CsI₃ in #166 was studied in r2SCAN0, where its cell volume V (hexagonal axes) equals 577.4 Å³ and its number of atoms in the cell equals 12.

Within DFT (PBEsol), Pb₂LaNaO₆ in #123 is found to have a cell volume V (10 atoms) of 148.9 Å³.

Within r2SCAN+rVV10, NbNF in #123 is found to have a volume of the conventional unit cell (3 atoms) of 36.15 Å³.

Ti2Nb5 in C2/m was studied in DFT (r2SCAN), where its unit-cell volume (Z = 2) equals 248.4 Å³ and its volume per atom equals 17.74 Å³.

Within DFT (r2SCAN), NaMgPO4 in I-4 is found to have a unit cell volume of 192.8 Å³ and a number of atoms in the cell of 14.

Sr₂NH in #166 was studied in PET-OMAD-S (machine-learned potential), where its unit cell volume (hexagonal axes) equals 229.5 Å³ and its number of formula units Z equals 3.

monoclinic BiBaO₃ in #12 was studied in MACE-MPA-0 (machine-learned potential), where its unit cell volume (20 atoms) equals 343.8 Å³.

Within AM05, Zn₂SSe in #46 is found to have a unit-cell volume of 668.0 Å³ and a number of formula units Z of 8.

Sn₃Ti₆ZrSi in #160 was studied in PET-OMAD-S (machine-learned potential), where its conventional cell volume (hexagonal axes, 33 atoms) equals 588.4 Å³.

Within PET-OMat-S (machine-learned potential), Sn₂Au₂CuAg in #71 is found to have a unit cell volume (12 atoms) of 238.0 Å³.

PbSn₃Mn₂ in #42 was studied in MACE-MPA-0 (machine-learned potential), where its unit cell volume (24 atoms) equals 516.5 Å³ and its volume per atom equals 21.52 Å³.

Ga₄AgAs₃Se₂ in #119 was studied in r2SCAN+rVV10, where its volume of the conventional unit cell (20 atoms) equals 466.6 Å³ and its volume per atom equals 23.33 Å³.

Hf2TaNiSi4 in Pmm2 was studied in MACE-MPA-0 (machine-learned potential), where its unit-cell volume (Z = 1) equals 123.7 Å³.

Zn₂Ag₃Ca in #191 was studied in DFT (PBEsol), where its unit-cell volume equals 113.6 Å³ and its number of formula units Z equals 1.

Within MACE-MPA-0 (machine-learned potential), Sn₄KP₃O₁₂ in #161 is found to have a cell volume (hexagonal axes, Z = 6) of 2208 Å³.

Ni₁₀PdMn in #12 was studied in hybrid DFT (HSE06) (remark: doubtful: the cell isn't fully relaxed), where its cell volume V equals 284.1 Å³, its number of atoms in the cell equals 24 and its volume per atom equals 11.84 Å³.

Within r2SCAN+D3(BJ), C₄H₃OsO₄P in #9 is found to have a cell volume (Z = 4) of 739.5 Å³.

Within MACE-MPA-0 (machine-learned potential), Sn3Ge4C3 in Cm is found to have a volume of the unit cell of 364.1 Å³ and a number of atoms in the cell of 20.

FeCoPt2B4 in Pm was studied in SevenNet-0 (machine-learned potential) (remark: doubtful: it relaxed to a cell whose proportions differ from the given one's by over 8%), where its unit cell volume (8 atoms) equals 77.26 Å³.

SrSi₂S₅ in #122 was studied in DFT (r2SCAN), where its conventional cell volume (Z = 8) equals 1524 Å³.

Na₆S₂O₈ClF in #225 was studied in DFT (r2SCAN), where its unit-cell volume equals 1011 Å³ and its number of formula units Z equals 4.

Ru₂SrBaO₆ in #194 was studied in SevenNet-l3i5 (machine-learned potential), where its volume of the unit cell equals 271.8 Å³ and its number of formula units Z equals 2.

AlPSe in #11 was studied in DFT (LDA), where its unit cell volume equals 142.3 Å³ and its number of formula units Z equals 2.

PtLa₂Si₃ in #191 was studied in DFT (r2SCAN), where its volume of the unit cell (Z = 2) equals 264.1 Å³ and its volume per atom equals 22.01 Å³.